First-principles data

At the RPBE level, BaGd2CuO5 in Pnma (remark: in its own antiferromagnetic order) shows a net moment per formula unit of 0.00 μB.
According to MS-B86bl, MnCoZn₆ in Fm3̄m (remark: another spin order may be lower) has a net moment per formula unit of 3.60 μB.
According to PBE, Tm4Nb2O11 in C2/m (remark: 4f moments left out) has a net moment per formula unit of 0.00 μB.
At the r2SCAN+rVV10 level, TlCl in Pnma shows a net moment per formula unit of 0.00 μB.
According to r2SCAN, MnAu₃Sn₄ in P6₃mc (remark: the magnetic order is undecided) has a net moment per formula unit of 0.00 μB.
At the rev-vdW-DF2 level, Mg₆Zn₄In₃Te₁₄ in P3̄m1 shows a net moment per formula unit of 0.00 μB.
According to r2SCAN, CaZn₂F₆ in P6₃/mcm has a net moment per formula unit of 0.00 μB.
At the PBE level, CuFeRh₂F₁₂ in P1̄ (remark: another spin order may be lower) shows a net moment per formula unit of 7.00 μB.